Computed values

At the SCAN level, TbB4 (P4/mbm, tetragonal) shows a G_iso of 152 GPa, a tensile modulus (isotropic) of 360 GPa, an isotropic Poisson's ratio of 0.183, an elastic stiffness coefficient c11 of 470 GPa, an elastic stiffness coefficient c12 of 80.4 GPa and an elastic stiffness coefficient c13 of 36.3 GPa.